Calculated properties

Hf₃Zr₅C₄S₂O₂ (Pm, no. 6) by vdW-DF2 (remark: doubtful: it includes the strain energy of another functional's geometry) => ΔE_mix vs. R3̄m Zr₄C₂SO and R3̄m Hf₄C₂SO -1.468 meV/atom